strontium copper manganese oxide (SrCuMn₂O₅) [Pnma] by PET-OMat, harmonic, at constant volume, on a structure that the potential relaxed and DFT didn't => harmonic phonon heat capacity at 298 K calculated with a machine-learned potential 182.7 J/(mol K)
YMg3Ga2 [Immm] by r2SCAN => energy above hull (E_hull) 41 meV per atom, cohesive energy (E_coh) 2.83 eV/atom, electronic density of states at the Fermi level N(E_F) 0.38 per eV per atom, unenhanced Sommerfeld coefficient γ 5.34 mJ/(mol K²), ρ 3.84 g/cm3
copper zinc aluminum selenide (CuZn₂AlSe₄) [I4̄2m] by r2SCAN => S_vib(50 K) 35.2 J/(mol K), S_vib(100 K) 100.0 J/(mol K), S_vib(200 K) 204.8 J/(mol K), S_vib(298 K) 276.8 J/(mol K), S_vib(600 K) 411.2 J/(mol K), S_vib(1000 K) 512.0 J/(mol K)
MgZr2Nb [C2/m] by r2SCAN => energy above hull (E_hull) 77 meV per atom, cohesive energy (E_coh) 4.82 eV/atom, electronic density of states at the Fermi level N(E_F) 0.88 per eV per atom, unenhanced Sommerfeld coefficient γ 8.28 mJ/(mol K²), ρ 5.72 g/cm3